BN in P-6m2 by DFT-LDA -> unit cell volume (Z = 2) 34.53 Å³, volume per atom 8.631 Å³
Th3GeSi4 in Amm2 by HSE06 hybrid DFT -> unit cell volume 349.3 Å³, number of atoms in the cell 16
GdScRu6C2 in Fm-3m by r2SCAN meta-GGA -> unit cell volume 552.8 Å³, number of atoms in the cell 40
Ti3Fe3CN5 in P3m1 by DFT (PBEsol) -> unit cell volume 104.0 Å³, number of formula units Z 1
β-NaFeO2-type LiGaS2 by PET-OMAD-S (machine-learned potential) -> unit cell volume (16 atoms) 316.1 Å³
RbKCa2P2 in P4mm by DFT (PBEsol) -> unit cell volume 187.6 Å³, number of formula units Z 1, volume per atom 31.26 Å³
YGa3InN5 in Imm2 by r2SCAN meta-GGA -> unit cell volume 223.8 Å³, number of formula units Z 2, volume per atom 11.19 Å³
L12 ScAl3 by r2SCAN meta-GGA -> unit cell volume (Z = 1) 68.20 Å³, volume per atom 17.05 Å³
Ba3Nb4O12 in P4/mmm by r2SCAN meta-GGA -> unit cell volume 265.8 Å³, number of formula units Z 1
In2AlAsSb2 in I-4m2 by rSCAN -> unit cell volume (Z = 2) 371.7 Å³
VO2 in Fm-3m by DFT (PBE) -> unit cell volume 108.1 Å³, number of atoms in the cell 12
Zn3CuS4 in P-43m by DFT (PBEsol) -> unit cell volume 149.0 Å³, number of formula units Z 1
SnNb2O6 in Pmm2 by r2SCAN meta-GGA -> unit cell volume (Z = 1) 128.2 Å³
Nb3Ru in Fm-3m by r2SCAN meta-GGA -> unit cell volume (16 atoms) 265.9 Å³, volume per atom 16.62 Å³
Hf6Hg4C5 in P-3m1 by r2SCAN meta-GGA -> unit cell volume (15 atoms) 238.8 Å³
K2PtRh2Se6 in C2/m by r2SCAN+rVV10 -> unit cell volume (Z = 2) 537.9 Å³, volume per atom 24.45 Å³
Zr5Ti3Co2Ag6 in I4mm by r2SCAN meta-GGA -> unit cell volume 576.1 Å³, number of formula units Z 2
InGa3Te4 in P63mc by r2SCAN+rVV10 -> unit cell volume (16 atoms) 506.6 Å³, volume per atom 31.66 Å³
Cr2Mo2Te5 in P-1 by r2SCAN+rVV10 -> unit cell volume (Z = 6) 1337 Å³, volume per atom 24.76 Å³
MgHf2O5 in Cmcm by SevenNet-0+D3(BJ) (machine-learned potential) -> unit cell volume (Z = 4) 424.6 Å³
BaRuSbF in P4/nmm by r2SCAN meta-GGA -> unit cell volume (8 atoms) 183.0 Å³, volume per atom 22.87 Å³
CoGaNbO6 in Pnc2 by r2SCAN+U -> unit cell volume 362.5 Å³, number of formula units Z 4, volume per atom 10.07 Å³
P2TaNbO8 in Immm by DFT (PBEsol) -> unit cell volume (24 atoms) 226.9 Å³
Na2RhO2F in P-3m1 by DFT (PBEsol) -> unit cell volume 66.68 Å³, number of formula units Z 1, volume per atom 11.11 Å³